Simulation summary

CoNb4NiW2 in R-3m, rhombohedral, (0001)-plane biaxial strain: +1%; PBEsol+DMFT; electronic specific heat coefficient 30.936 mJ/(mol K²)
BiCaIn in Cmcm, orthorhombic; r²SCAN+rVV10; convex hull distance ΔE_hull 0.0 meV per atom; energy of cohesion 3.13 eV atom⁻¹; density of states at the Fermi level 0.06 per eV per atom; bare linear specific-heat coefficient γb 0.42 mJ/(mol K²); ρ_calc 6.27 g cm⁻³; DFT+SOC formation energy -0.653 eV atom⁻¹
SrAu2Si in Cmcm; DFT (r2SCAN); convex hull distance ΔE_hull 109 meV per atom; energy of cohesion 3.87 eV atom⁻¹; density of states at the Fermi level 0.32 per eV per atom; bare linear specific-heat coefficient γb 3.04 mJ/(mol K²); ρ_calc 9.79 g cm⁻³; DFT+SOC formation energy -0.561 eV atom⁻¹
Nb2Ni7 in C2/m, monoclinic; DFT (r2SCAN); convex hull distance ΔE_hull 8 meV per atom; energy of cohesion 5.29 eV atom⁻¹; density of states at the Fermi level 0.66 per eV per atom; bare linear specific-heat coefficient γb 14.04 mJ/(mol K²); ρ_calc 9.27 g cm⁻³
MoV in Cmmm, orthorhombic; DFT (PBEsol); lowest optical phonon frequency at Γ (imaginary shown as negative) 236.1 1/cm; coefficient of linear expansion at 300 K averaged over the three principal axes 6.033 ×10⁻⁶ K⁻¹; average Grüneisen parameter at 300 K 1.595; isobaric heat capacity at 300 K 46.94 J/(mol K); standard entropy at 298.15 K 52.76 J/(mol K)
AgIn2Y3 in P-3m1, trigonal; DFT (PBEsol); coefficient of linear expansion at 300 K averaged over the three principal axes 12.56 ×10⁻⁶ K⁻¹; average Grüneisen parameter at 300 K 1.542; isobaric heat capacity at 300 K 152.52 J/(mol K); standard entropy at 298.15 K 281.88 J/(mol K)
a-Si47N43O10 (density 2.589 g/cm³); r²SCAN+rVV10 (remark: a learned potential made the glass); vibrational entropy (300 K) 1.41 k_B per atom; zero-point vibrational energy 101 meV per atom
C4HfSiV2 in P3m1, trigonal; PBEsol+DMFT; electronic specific heat coefficient 9.912 mJ/(mol K²)
Ga8Si in P2/c, monoclinic; PET-MAD, harmonic, on a structure that the potential relaxed and DFT didn't; edge ratio ν_high/ν_low of the lowest-lying vibrational band gap predicted by an ML potential (1 for a gapless spectrum) 1.12; vibrational zero-point energy calculated with a machine learning force field 28.7 meV per atom; MLIP vibrational entropy S_vib at 298 K 336.6 J/(mol K)
MoNi9Zn2 in P4/mmm; DFT (r2SCAN); convex hull distance ΔE_hull 5 meV per atom; energy of cohesion 4.31 eV atom⁻¹; density of states at the Fermi level 0.50 per eV per atom; bare linear specific-heat coefficient γb 14.0 mJ/(mol K²); ρ_calc 9.35 g cm⁻³
Cu6Ge2Mn in C2/m, monoclinic; DFT (r2SCAN); convex hull distance ΔE_hull 78 meV per atom; energy of cohesion 3.78 eV atom⁻¹; density of states at the Fermi level 0.35 per eV per atom; bare linear specific-heat coefficient γb 7.47 mJ/(mol K²); ρ_calc 8.00 g cm⁻³
BaCuSb in P-6m2, hexagonal; PET-OMAD-S (machine-learned potential); standard entropy at 298.15 K 133.86 J/(mol K)